With the filling of voids (r2SCAN), we obtain for orthorhombic RhVO4 [Cmcm, no. 63] (element: Li) a number of Li atoms inserted per formula unit of 1.